Simulation summary

MgScPtAg (space group F-43m) was studied in PET-OMAD-S (machine-learned potential), where its lowest zone-centre optic mode frequency (negative when imaginary) equals 83.17 cm^-1, its average linear CTE at room temperature equals 15.09 ×10⁻⁶ K⁻¹, its thermodynamic Grüneisen parameter γ_th at room temperature equals 2.122, its heat capacity C_p at room temperature equals 96.92 J/(mol K) and its absolute entropy at 298.15 K equals 149.76 J/(mol K).

In3P2As (space group Pmn2_1) was studied in PET-OMAD-S (machine-learned potential), where its lowest zone-centre optic mode frequency (negative when imaginary) equals 43.25 cm^-1, its average linear CTE at room temperature equals 4.349 ×10⁻⁶ K⁻¹, its thermodynamic Grüneisen parameter γ_th at room temperature equals 0.548, its heat capacity C_p at room temperature equals 138.42 J/(mol K) and its absolute entropy at 298.15 K equals 209.46 J/(mol K).

CuAg (space group P-6m2) was studied in DFT (PBEsol), where its lowest zone-centre optic mode frequency (negative when imaginary) equals 94.66 cm^-1, its average linear CTE at room temperature equals 17.79 ×10⁻⁶ K⁻¹, its α_⊥c(300 K) equals 20.07 ×10⁻⁶ K⁻¹, its CTE ∥ c at room temperature equals 13.22 ×10⁻⁶ K⁻¹, its thermodynamic Grüneisen parameter γ_th at room temperature equals 2.545 and its heat capacity C_p at room temperature equals 50.48 J/(mol K).

Within DFT (PBEsol), alpha-CdSO4 (space group Pmn21) (at 2 GPa) is found to have a lowest zone-centre optic mode frequency (negative when imaginary) of 61.19 cm^-1, an average linear CTE at room temperature of 10.56 ×10⁻⁶ K⁻¹, a thermodynamic Grüneisen parameter γ_th at room temperature of 1.011, a heat capacity C_p at room temperature of 102.12 J/(mol K) and an absolute entropy at 298.15 K of 124.38 J/(mol K). In the lab, CdSO4 (orthorhombic, Pmn21) at ambient pressure shows a heat capacity of 99.6 J/(mol K) and a standard entropy of 123 J/(mol K) (298 K).